CuAu-type CuInS₂, In-on-S antisite defect by r²SCAN with HSE06 band edges => (+1/0) charge transition level above the VBM 0.90 eV, (+1/0) charge transition level below the CBM 0.23 eV
Cl6 Cs2 Li1 Sc1 (R-3m, no. 166), Gd-for-Li substitution, in the growth that favours it most by r²SCAN+rVV10 with HSE06 band edges (remark: further charges may be stable) => E_f(q = +2, EF = E_VBM) -7.77 eV, E_f(q = +1, EF = E_VBM) -4.14 eV, E_f(q = 0, EF = E_VBM) 0.53 eV
Ta1 Ti1 Zn2 (P4/mmm, no. 123) by DFT-r2SCAN => net magnetic moment μ 0.22 μB/atom
NdP₃O₉·3H₂O (P-6, no. 174) by DFT-r2SCAN (remark: 4f levels left out) => first-order pressure coefficient of the electronic gap 107 meV/GPa, calculated bandgap volume deformation potential αV -4.10 eV, calculated direct-gap volume deformation potential aV -4.70 eV, B 38.2 GPa
Zr5Co4Ru (P4/mmm) by DFT-r2SCAN => Drude plasma frequency 4.16 eV, Fermi velocity vF (rms) 4.66 ×10⁵ m/s, electrical resistivity times electron MFP 14.3 ×10⁻¹⁶ Ω m², minimum unscreened plasma frequency 3.51 eV, maximum plasma energy ħω_p 4.45 eV, electrical resistivity times electron mean free path (ρ·λ) for transport along the best axis 12.6 ×10⁻¹⁶ Ω m²
Au1 B2 Zr2(1 1 0) surface (Cmmm, no. 65), 6.1 Å film by DFT-HSE06 => calculated electronic band gap 0.00 eV
Cu2Sb-type MnAlGe (P4/nmm), -0.5% uniaxial strain along [100] by DFT (LDA) => net magnetic moment μ 0.66 μB/atom [observed: unstrained MnAlGe (Cu2Sb type, P4/nmm): saturation moment per atom 0.567 μB (spontaneous moment)]
B2 Ca1 F8 (C2/c, no. 15) by DFT-r2SCAN => electron band mass 0.71 mₑ
ScTiFe4 (F-43m), (100) surface, ending in half a plane of Sc over 2 Fe by DFT-r2SCAN => mean E_surf 2.42 J m⁻², directionally averaged mean tensile surface stress f 1.7 N/m
Ca2ZnGa (Fm-3m) by WC => lowest ω_opt(Γ) (< 0 if imaginary) 81.85 cm^-1
amorphous O-Ti (33.3 at.% Ti, balance O), Nb-for-Ti substitution, mean over sites, Fermi level at the valence band's top, against bcc Nb and ω-Ti by DFT-r2SCAN (remark: the same calculation in HSE06 failed its lab check; a learned potential made the glass) => formation energy of the +1 charge state -1.21 eV, formation energy of the 0 charge state 1.67 eV, formation energy of the -1 charge state 4.57 eV
Ba2 Ga4 Rh5 (Fmmm, no. 69) by DFT-r2SCAN => magnitude of the Ga quadrupole coupling constant 36.7 MHz, highest NQR transition frequency for Ga 19.9 MHz